r²SCAN gives ZrTi5V2Mn4C2 (I-4m2) a density of 5.67 g/cm³, an energy above competing phases of 36 meV/atom, a cohesive energy of 5.15 eV/atom and a states at Fermi level of 0.70 per eV per atom.
r²SCAN+U gives Nb2VO3 (P4/mmm) a density of 6.58 g/cm³, an energy above competing phases of 98 meV/atom and a states at Fermi level of 0.23 per eV per atom.
r²SCAN predicts that Fe0.79B0.16C0.05 metallic glass (remark: a learned potential made the glass) has a density of 7.340 g/cm³, a mean coordination of 12.095, a mean bond length of 2.474 Å and a formation energy of 0.066 eV/atom.
r²SCAN predicts that ZrCuIn (F-43m) has a density of 7.51 g/cm³, an energy above competing phases of 6 meV/atom, a cohesive energy of 4.33 eV/atom and a states at Fermi level of 0.04 per eV per atom.